Simulation summary

* Li5SeS2 [P3m1]: r2SCAN meta-GGA cell volume V (Z = 2) 268.3 Å³